Simulation summary

TiV2Mo6 (No. 12) / r2SCAN / energy above hull (E_hull) 26 meV/atom / atomization energy per atom 5.42 eV per atom / total density of states (TDOS) at E_F 0.63 per eV per atom / bare linear specific-heat coefficient γ_b 13.32 mJ/(mol K²) / volumetric mass density 8.88 g cm⁻³
Zr4Ti2Zn3C3 (No. 15) / r2SCAN / energy above hull (E_hull) 76 meV/atom / atomization energy per atom 5.58 eV per atom / total density of states (TDOS) at E_F 0.54 per eV per atom / bare linear specific-heat coefficient γ_b 15.4 mJ/(mol K²) / volumetric mass density 6.14 g cm⁻³
TaMoNi14 (P4/mmm) / r2SCAN / energy above hull (E_hull) 39 meV/atom / atomization energy per atom 4.98 eV per atom / total density of states (TDOS) at E_F 0.99 per eV per atom / bare linear specific-heat coefficient γ_b 37.3 mJ/(mol K²) / volumetric mass density 10.22 g cm⁻³ / formation energy with SOC -0.062 eV per atom
Mg2Fe12P7 (No. 6) / r2SCAN / energy above hull (E_hull) 34 meV/atom / atomization energy per atom 4.32 eV per atom / total density of states (TDOS) at E_F 0.40 per eV per atom / bare linear specific-heat coefficient γ_b 19.9 mJ/(mol K²) / volumetric mass density 5.99 g cm⁻³
CrRu5 (Amm2) / r2SCAN / energy above hull (E_hull) 41 meV/atom / atomization energy per atom 5.79 eV per atom / total density of states (TDOS) at E_F 0.87 per eV per atom / bare linear specific-heat coefficient γ_b 12.36 mJ/(mol K²) / volumetric mass density 11.53 g cm⁻³
Ta3Mo (No. 129) / r2SCAN / energy above hull (E_hull) 15 meV/atom / atomization energy per atom 7.48 eV per atom / total density of states (TDOS) at E_F 1.09 per eV per atom / bare linear specific-heat coefficient γ_b 10.24 mJ/(mol K²) / volumetric mass density 15.3 g cm⁻³ / formation energy with SOC -0.115 eV per atom
Sr3Pt5In6 (No. 59) / r2SCAN / energy above hull (E_hull) 28 meV/atom / atomization energy per atom 4.23 eV per atom / total density of states (TDOS) at E_F 0.50 per eV per atom / bare linear specific-heat coefficient γ_b 16.5 mJ/(mol K²) / volumetric mass density 10.16 g cm⁻³ / formation energy with SOC -0.763 eV per atom
Ba2BiO4 (No. 139) / r2SCAN / energy above hull (E_hull) 8 meV/atom / atomization energy per atom 4.76 eV per atom / total density of states (TDOS) at E_F 0.11 per eV per atom / bare linear specific-heat coefficient γ_b 1.75 mJ/(mol K²) / volumetric mass density 7.08 g cm⁻³ / formation energy with SOC -2.157 eV per atom
LaBi2RuO8 (No. 65) / r2SCAN / energy above hull (E_hull) 142 meV/atom / atomization energy per atom 4.67 eV per atom / total density of states (TDOS) at E_F 0.27 per eV per atom / bare linear specific-heat coefficient γ_b 7.6 mJ/(mol K²) / volumetric mass density 7.09 g cm⁻³ / formation energy with SOC -1.470 eV per atom
VAuGa2 (No. 123) / r2SCAN / energy above hull (E_hull) 46 meV/atom / atomization energy per atom 3.66 eV per atom / total density of states (TDOS) at E_F 0.36 per eV per atom / bare linear specific-heat coefficient γ_b 3.36 mJ/(mol K²) / volumetric mass density 10.43 g cm⁻³ / formation energy with SOC -0.227 eV per atom
SrIrPdSi2 (No. 119) / r2SCAN / energy above hull (E_hull) 52 meV/atom / atomization energy per atom 5.28 eV per atom / total density of states (TDOS) at E_F 0.57 per eV per atom / bare linear specific-heat coefficient γ_b 6.70 mJ/(mol K²) / volumetric mass density 8.11 g cm⁻³ / formation energy with SOC -0.803 eV per atom
Sr3Mg7Sn4 (C2/m) / r2SCAN / energy above hull (E_hull) 33 meV/atom / atomization energy per atom 2.62 eV per atom / total density of states (TDOS) at E_F 0.30 per eV per atom / bare linear specific-heat coefficient γ_b 10.1 mJ/(mol K²) / volumetric mass density 3.92 g cm⁻³ / formation energy with SOC -0.453 eV per atom
Y6Sb3As2Se (No. 12) / r2SCAN+rVV10 / energy above hull (E_hull) 24 meV/atom / atomization energy per atom 5.27 eV per atom / total density of states (TDOS) at E_F 0.18 per eV per atom / bare linear specific-heat coefficient γ_b 5.0 mJ/(mol K²) / volumetric mass density 5.82 g cm⁻³ / formation energy with SOC -1.666 eV per atom
SrCa3Pd (No. 31) / r2SCAN+rVV10 / energy above hull (E_hull) 44 meV/atom / atomization energy per atom 2.88 eV per atom / total density of states (TDOS) at E_F 0.64 per eV per atom / bare linear specific-heat coefficient γ_b 7.55 mJ/(mol K²) / volumetric mass density 2.72 g cm⁻³
ZrTiRu (No. 74) / r2SCAN / energy above hull (E_hull) 67 meV/atom / atomization energy per atom 6.05 eV per atom / total density of states (TDOS) at E_F 1.01 per eV per atom / bare linear specific-heat coefficient γ_b 7.11 mJ/(mol K²) / volumetric mass density 7.62 g cm⁻³
TaFe4Co (F-43m) / r2SCAN / energy above hull (E_hull) 159 meV/atom / atomization energy per atom 5.19 eV per atom / total density of states (TDOS) at E_F 1.13 per eV per atom / bare linear specific-heat coefficient γ_b 15.96 mJ/(mol K²) / volumetric mass density 10.25 g cm⁻³ / formation energy with SOC 0.033 eV per atom
Mg7Bi3N2 (No. 65) / r2SCAN+rVV10 / energy above hull (E_hull) 82 meV/atom / atomization energy per atom 3.01 eV per atom / total density of states (TDOS) at E_F 0.31 per eV per atom / bare linear specific-heat coefficient γ_b 8.6 mJ/(mol K²) / volumetric mass density 5.89 g cm⁻³ / formation energy with SOC -0.513 eV per atom
Ba8SrIn2 (No. 44) / r2SCAN / energy above hull (E_hull) 84 meV/atom / atomization energy per atom 2.26 eV per atom / total density of states (TDOS) at E_F 0.71 per eV per atom / bare linear specific-heat coefficient γ_b 18.4 mJ/(mol K²) / volumetric mass density 4.05 g cm⁻³
ZrCr2 (No. 141) / r2SCAN / energy above hull (E_hull) 119 meV/atom / atomization energy per atom 4.10 eV per atom / total density of states (TDOS) at E_F 0.76 per eV per atom / bare linear specific-heat coefficient γ_b 5.37 mJ/(mol K²) / volumetric mass density 6.47 g cm⁻³ [observed: ZrCr2 (phase not stated): density = 6.8 g/cm³]
Na4Ag3Cl8 (C2/m) / r2SCAN / energy above hull (E_hull) 26 meV/atom / atomization energy per atom 2.94 eV per atom / total density of states (TDOS) at E_F 0.39 per eV per atom / bare linear specific-heat coefficient γ_b 13.7 mJ/(mol K²) / volumetric mass density 3.50 g cm⁻³
Cu2NpRuO8 (Cmmm) / r2SCAN / energy above hull (E_hull) 28 meV/atom / atomization energy per atom 4.97 eV per atom / total density of states (TDOS) at E_F 0.18 per eV per atom / bare linear specific-heat coefficient γ_b 5.0 mJ/(mol K²) / volumetric mass density 7.47 g cm⁻³ / formation energy with SOC -1.558 eV per atom
ScHfCo10 (No. 47) / r2SCAN / energy above hull (E_hull) 68 meV/atom / atomization energy per atom 4.89 eV per atom / total density of states (TDOS) at E_F 0.86 per eV per atom / bare linear specific-heat coefficient γ_b 24.2 mJ/(mol K²) / volumetric mass density 8.75 g cm⁻³ / formation energy with SOC -0.086 eV per atom
rock-salt InAs (No. 225) / r2SCAN / energy above hull (E_hull) 241 meV/atom / atomization energy per atom 2.78 eV per atom / total density of states (TDOS) at E_F 0.58 per eV per atom / bare linear specific-heat coefficient γ_b 2.74 mJ/(mol K²) / volumetric mass density 6.86 g cm⁻³ [observed: InAs (F-43m): cohesive energy = 131.5 kcal/mol, or 2.851 eV per atom, density = 5.68 g/cm³ (300 K)]
K5(CN2)3 (Im-3m) / r2SCAN / energy above hull (E_hull) 67 meV/atom / atomization energy per atom 4.46 eV per atom / total density of states (TDOS) at E_F 0.82 per eV per atom / bare linear specific-heat coefficient γ_b 27.2 mJ/(mol K²) / volumetric mass density 2.08 g cm⁻³